Within r2SCAN, LiInS2 [Pna21] is found to have a modulus of rigidity of 18 GPa and a Young's modulus of 46 GPa.
Within r2SCAN, Hf₂TiNi₃PdAs₄ [No. 6] is found to have a modulus of rigidity of 66.6 GPa, a Young's modulus of 173 GPa, a Poisson ratio (ν) of 0.30, a density ρ of 9.36 g/cc, a bulk modulus of 145 GPa and a universal anisotropic index of 0.12.